formula	symmetry	functional	result
tetragonal Au2 Cu2 Gd1 Mg4	I4/mmm, tetragonal	r2SCAN	crystallographic density Dx 7.84 g/cc; energy above the convex hull of competing phases 109 meV atom⁻¹; E_coh 3.17 eV per atom; Fermi-level density of states 0.40 per eV per atom
rhombohedral Ba1 Br6 Pd1	R3̄, rhombohedral	r2SCAN	crystallographic density Dx 4.94 g/cc; E_coh 2.88 eV per atom
Na2Ba2TeF4	Cmmm	r2SCAN+rVV10	crystallographic density Dx 4.74 g/cc; E_coh 4.58 eV per atom
orthorhombic N1 Na2 O2 V1	C222₁, orthorhombic	r2SCAN+rVV10	crystallographic density Dx 2.82 g/cc; energy above the convex hull of competing phases 35 meV atom⁻¹; E_coh 4.80 eV per atom